Crystal	Symmetry	Theory	Remark	Result
Ba2SrCaP2O	Cmme	DFT (r2SCAN)	-	cell volume (Z = 4) 760.6 Å³
LaAgSb2	Imm2, No. 44	r2SCAN+rVV10	-	conventional cell volume 423.0 Å³; number of formula units Z 4
LaScZnIn	P4_2/mmc, No. 131	DFT (PBEsol)	-	cell volume 194.0 Å³; number of atoms in the cell 8
BiU2O2	I4/mmm, No. 139	DFT (r2SCAN)	-	cell volume V (10 atoms) 201.9 Å³
WMo3S2Se6	Cm	GFN1-xTB (tight binding)	doubtful: it relaxed to a cell whose proportions differ from the given one's by over 8%	unit cell volume 460.0 Å³; number of formula units Z 2
FrPuO4	P4/mmm	r2SCAN+U	-	unit-cell volume 113.8 Å³; number of atoms in the cell 6
CaClBr	P21/m	SevenNet-l3i5 (machine-learned potential)	-	unit cell volume (Z = 2) 176.6 Å³; volume per atom 29.43 Å³
Rb2PoI6	I4/m, No. 87	optB88-vdW	-	conventional cell volume 794.5 Å³; number of formula units Z 2; volume per atom 44.14 Å³
Mg4Sn2SiGeN8	P1	PET-OMat-S+D3(BJ) (machine-learned potential)	-	conventional cell volume 200.9 Å³; number of formula units Z 1
Zr3Ti3C4	C2, No. 5	DFT (r2SCAN)	-	conventional cell volume 275.6 Å³; number of formula units Z 2
AgCuCdGeSe4	I-4, No. 82	DFT (r2SCAN)	-	volume of the unit cell 395.0 Å³; number of atoms in the cell 16; volume per atom 24.69 Å³
Cs4Ca4AsPSb2	Fmm2, No. 42	PET-OMat-S+D3(BJ) (machine-learned potential)	-	cell volume V 1839 Å³; number of formula units Z 4; volume per atom 38.32 Å³